Calculated properties

RbCl2 (I4/mmm) was studied in r2SCAN, where its wavenumber of the lowest-lying optical phonon at the Brillouin zone centre (negative if imaginary) equals 26.99 cm⁻¹, its average high-frequency dielectric constant equals 2.905, its static refractive index n(0) averaged over directions equals 1.704 and its extraordinary minus ordinary refractive index equals 0.663. Within PBEsol, GeCu2O4 (Fddd, orthorhombic) ((110) biaxial strain, ε = +2%) (remark: doubtful: it relaxed to a cell whose proportions differ from the given one's by over 8%) is found to have a wavenumber of the lowest-lying optical phonon at the Brillouin zone centre (negative if imaginary) of 95.17 cm⁻¹. Within BEEF-vdW, SrZnO2 (P3121) is found to have a wavenumber of the lowest-lying optical phonon at the Brillouin zone centre (negative if imaginary) of 29.32 cm⁻¹. Within PET-OMat-S (machine-learned potential), TaTi3Mo4 (Pmmm, orthorhombic) is found to have a wavenumber of the lowest-lying optical phonon at the Brillouin zone centre (negative if imaginary) of 75.50 cm⁻¹. BaGa3Si (I4mm, tetragonal) was studied in PET-MAD-S 1.6 (machine-learned potential), where its wavenumber of the lowest-lying optical phonon at the Brillouin zone centre (negative if imaginary) equals 90.98 cm⁻¹. Within PBEsol, Co4NiPd3Si4 (I-42m, tetragonal) (at the lattice parameters of Pt4NiPd3Si4) is found to have a wavenumber of the lowest-lying optical phonon at the Brillouin zone centre (negative if imaginary) of 26.79 cm⁻¹. CdNiOS (P4/nmm, tetragonal) was studied in r2SCAN, where its wavenumber of the lowest-lying optical phonon at the Brillouin zone centre (negative if imaginary) equals 36.63 cm⁻¹. Within r2SCAN, HfTiAg (P4/nmm, tetragonal) is found to have a wavenumber of the lowest-lying optical phonon at the Brillouin zone centre (negative if imaginary) of 72.99 cm⁻¹. Zr5Ni3 (P4/mmm, tetragonal) was studied in EAM (force field), where its wavenumber of the lowest-lying optical phonon at the Brillouin zone centre (negative if imaginary) equals 71.41 cm⁻¹. PbZn2CdSe2Te2 (Cm, monoclinic) was studied in r2SCAN (remark: doubtful: this method may have relaxed the cell to another structure than the given one), where its wavenumber of the lowest-lying optical phonon at the Brillouin zone centre (negative if imaginary) equals 25.42 cm⁻¹. Within HSE06, Pb2SeTe (Pmm2) is found to have a wavenumber of the lowest-lying optical phonon at the Brillouin zone centre (negative if imaginary) of -45.05 cm⁻¹. Within PBEsol, Hg2Ag3 (C2/m, monoclinic) (at the lattice parameters of Au2Ag3) is found to have a wavenumber of the lowest-lying optical phonon at the Brillouin zone centre (negative if imaginary) of 80.66 cm⁻¹. LaRu2GeP (I4mm, tetragonal) ((001) biaxial strain, ε = +2%) was studied in PBEsol, where its wavenumber of the lowest-lying optical phonon at the Brillouin zone centre (negative if imaginary) equals 109.6 cm⁻¹. Within LDA, HgCd4Te5 (R3m) is found to have a wavenumber of the lowest-lying optical phonon at the Brillouin zone centre (negative if imaginary) of 18.84 cm⁻¹. Within PET-OMat-S (machine-learned potential), NiSbSn (R-3m, rhombohedral) is found to have a wavenumber of the lowest-lying optical phonon at the Brillouin zone centre (negative if imaginary) of 62.85 cm⁻¹. Mg2Rh3In (Cmmm) (-2.25% uniaxial strain along [100], other dimensions held) was studied in HSE06, where its wavenumber of the lowest-lying optical phonon at the Brillouin zone centre (negative if imaginary) equals 95.99 cm⁻¹. LuCu4In (F-43m, cubic) ((001) biaxial strain, ε = +2.4%) was studied in PBEsol, where its wavenumber of the lowest-lying optical phonon at the Brillouin zone centre (negative if imaginary) equals 103.1 cm⁻¹. AlBP2 (P3m1) (on the lattice of GaBP2) was studied in r2SCAN, where its wavenumber of the lowest-lying optical phonon at the Brillouin zone centre (negative if imaginary) equals 84.43 cm⁻¹. Within HSE06, Ti2HfNi (P4/mmm, tetragonal) is found to have a wavenumber of the lowest-lying optical phonon at the Brillouin zone centre (negative if imaginary) of 112.2 cm⁻¹. Within HSE06, TaTiMoRh (P4mm, tetragonal) is found to have a wavenumber of the lowest-lying optical phonon at the Brillouin zone centre (negative if imaginary) of 91.76 cm⁻¹. Within MACE-MPA-0 (machine-learned potential), NbIr2Al6 (Fmmm, orthorhombic) is found to have a wavenumber of the lowest-lying optical phonon at the Brillouin zone centre (negative if imaginary) of 49.26 cm⁻¹. Within r2SCAN, YAgSe2 (C2/m) is found to have a wavenumber of the lowest-lying optical phonon at the Brillouin zone centre (negative if imaginary) of 46.79 cm⁻¹, an average high-frequency dielectric constant of 6.956 and a static refractive index n(0) averaged over directions of 2.638. Within SevenNet-0 (machine-learned potential), YZrB4 (Immm, orthorhombic) is found to have a wavenumber of the lowest-lying optical phonon at the Brillouin zone centre (negative if imaginary) of 165.2 cm⁻¹. Within PBEsol, Ir2PtCuAl2 (C2, monoclinic) is found to have a wavenumber of the lowest-lying optical phonon at the Brillouin zone centre (negative if imaginary) of 79.50 cm⁻¹, a λ_e-ph of 0.291 and a 300 K electron mean free path of 9.467 nm. Within PBEsol, Mg4RhPd2Au (R-3m, rhombohedral) is found to have a wavenumber of the lowest-lying optical phonon at the Brillouin zone centre (negative if imaginary) of 78.36 cm⁻¹. ordered Mg0.5Cd0.5O (R3m, rhombohedral) was studied in r²SCAN+D3(BJ), where its wavenumber of the lowest-lying optical phonon at the Brillouin zone centre (negative if imaginary) equals 85.25 cm⁻¹. NiWO4 (P2/c, monoclinic) (ε_biax = +3% in the (100) plane, all other strains zero) was studied in PBEsol (remark: not the ground state), where its wavenumber of the lowest-lying optical phonon at the Brillouin zone centre (negative if imaginary) equals 84.12 cm⁻¹. Within PBEsol, chalcopyrite AgAlS2 is found to have a wavenumber of the lowest-lying optical phonon at the Brillouin zone centre (negative if imaginary) of 34.90 cm⁻¹, an average high-frequency dielectric constant of 6.144, a static refractive index n(0) averaged over directions of 2.479 and an extraordinary minus ordinary refractive index of -0.070. When AgAlS2 (I-42d) is measured, the refractive index is 2.3 (chalcopyrite). Au2Cu2SnSb (I4mm, tetragonal) was studied in HSE06, where its wavenumber of the lowest-lying optical phonon at the Brillouin zone centre (negative if imaginary) equals 35.21 cm⁻¹. BiGaO3 (Cm) (at 3 GPa) was studied in r²SCAN+D3(BJ)-ATM, where its wavenumber of the lowest-lying optical phonon at the Brillouin zone centre (negative if imaginary) equals 73.90 cm⁻¹, its average high-frequency dielectric constant equals 5.239 and its static refractive index n(0) averaged over directions equals 2.289. Within PBEsol, Li3Tl (Fm-3m, cubic) (at p = 3 GPa) is found to have a wavenumber of the lowest-lying optical phonon at the Brillouin zone centre (negative if imaginary) of 217.4 cm⁻¹. OsGe (P213, cubic) was studied in PBEsol, where its wavenumber of the lowest-lying optical phonon at the Brillouin zone centre (negative if imaginary) equals 94.70 cm⁻¹.